DFT results

According to r2SCAN, Y2Pt3Ge5 in Ibam has a lowest optic-mode frequency ω_opt,min of 19 1/cm, a maximum phonon frequency ω_max at the Gamma point (no NAC) of 272 1/cm and a frequency of Y vibrating in phase with its periodic images of 115.8 1/cm.